r²SCAN+D3(BJ) gives rhombohedral As10Te3 in R-3m a unit cell volume (hexagonal axes, Z = 3) of 926.7 Å³ and a volume per atom of 23.76 Å³.

DFT-r2SCAN predicts that BaZnPtTe3 in Pmn21 has a unit cell volume of 366.2 Å³ and a number of formula units Z of 2.

r²SCAN+rVV10 gives monoclinic TiSbTe4 in C2/m a unit cell volume (96 atoms) of 2930 Å³.

DFT-r2SCAN predicts that MoSi15(CN2)8N16 in P1 has a unit cell volume (56 atoms) of 739.8 Å³.

DFT-PBEsol gives trigonal Mg3Cd2ZnSe6 in P3m1 a unit cell volume (Z = 1) of 315.0 Å³.

r²SCANh gives VOF in Pmn21 a unit cell volume (6 atoms) of 65.22 Å³.

DFT (LDA) gives Cu2ZnGeTe4 in I-42m a unit cell volume of 409.7 Å³ and a number of atoms in the cell of 16.

DFT (LDA) predicts that cubic SiH4 (silicon tetrahydride) in I-43m has a unit cell volume of 106.0 Å³ and a number of formula units Z of 2.

DFT-r2SCAN predicts that monoclinic Cu2HgSnSSe3 in Cm has a unit cell volume (16 atoms) of 381.3 Å³.

DFT-HSE06 predicts that rhombohedral Ta2Nb3Ge in R-3m has a unit cell volume (hexagonal axes) of 318.7 Å³ and a number of formula units Z of 3.

DFT-r2SCAN gives tetragonal RuIr in P4/mmm a unit cell volume (2 atoms) of 27.79 Å³.

PBE+D3(BJ) predicts that orthorhombic NaSbSeTe in Pmn21 has a unit cell volume of 223.8 Å³ and a number of formula units Z of 2.